* NaCl-type YBi: r2SCAN+rVV10 theoretical density 7.94 g/cm^3, formation energy ΔE<sub>cp</sub> relative to the most competing phases -265 meV/atom, cohesive energy (E<sub>coh</sub>) 4.59 eV atom⁻¹, DOS at the Fermi level 0.11 per eV per atom
* Nb<sub>2</sub>O<sub>5</sub>-doped Ta<sub>2</sub>O<sub>5</sub> glass (8 mol% Nb<sub>2</sub>O<sub>5</sub>): r2SCAN+rVV10 (remark: a learned potential made the glass) mass per unit volume 7.08 g/cm^3
* amorphous Si84Al16 oxide: a learned potential mass per unit volume 2.221 g/cm^3, number density of atoms 66.622 atoms/nm³, mean cation coordination number 4.008
* Mo<sub>2</sub>AuSe<sub>4</sub> [Fd-3m, cubic]: r2SCAN (remark: not the ground state) theoretical density 7.227 g/cm^3, average nearest-neighbor distance 2.574 Å, lattice constant a 10.90 Å, average of the 6 shortest interatomic distances from the Mo site 2.617 Å
* amorphous Ta57Ti30Al8La5 oxide: r2SCAN+rVV10 (remark: a learned potential made the glass) density (d) 6.398 g/cm^3, Young's modulus 97.958 GPa, mean cation coordination number 5.559, mean bond distance 1.976 Å, ΔE<sub>form</sub> -3.150 eV atom⁻¹
* ScMgB [P-3m1, trigonal]: r2SCAN theoretical density 2.66 g/cm^3, formation energy ΔE<sub>cp</sub> relative to the most competing phases 21 meV/atom, cohesive energy (E<sub>coh</sub>) 4.42 eV atom⁻¹, DOS at the Fermi level 0.66 per eV per atom
* amorphous Sn65In21Zn14 oxide: r2SCAN+rVV10 (remark: a learned potential made the glass) mass per unit volume 6.50 g/cm^3
* FeTaF<sub>6</sub> [Fm-3m, cubic], under uniaxial strain of -1% in the [001] direction: r2SCAN theoretical density 4.467 g/cm^3, average nearest-neighbor distance 1.965 Å, shortest Ta–neighbor distance in the first coordination shell 1.952 Å, distance from Ta to its farthest first-shell neighbor 1.980 Å, mean transverse strain ε<sub>trans</sub> 0.881 %
* Ta<sub>2</sub>O<sub>3</sub>(OH)<sub>4</sub>·5H<sub>2</sub>O [C2, monoclinic]: r2SCAN+rVV10 theoretical density 3.93 g/cm^3, formation energy ΔE<sub>cp</sub> relative to the most competing phases 34 meV/atom, cohesive energy (E<sub>coh</sub>) 4.51 eV atom⁻¹
* Si<sub>0.78</sub>Ca<sub>0.22</sub>O<sub>0.47</sub>N<sub>0.87</sub> glass: r2SCAN+rVV10 (remark: a learned potential made the glass) density (d) 2.881 g/cm^3, Young's modulus 139.988 GPa, mean cation coordination number 4.436, mean bond distance 1.946 Å, ΔE<sub>form</sub> -1.803 eV atom⁻¹
* ScAgAl [Amm2]: r2SCAN theoretical density 5.294 g/cm^3, average nearest-neighbor distance 2.753 Å, lattice constant a 3.205 Å, lattice constant b 4.510 Å, c lattice constant 7.805 Å, average of the 10 shortest interatomic distances from the Al site 2.935 Å
* MnV2O4 [Fd-3m]: r2SCAN (remark: not the ground state) theoretical density 4.794 g/cm^3, average nearest-neighbor distance 2.017 Å, lattice constant a 8.489 Å, average of the 4 shortest interatomic distances from the Mn site 2.013 Å; vs expt.: density 4.76 g/cm³ (cubic spinel, pycnometry), a = 8.52 Å (cubic spinel, 298 K)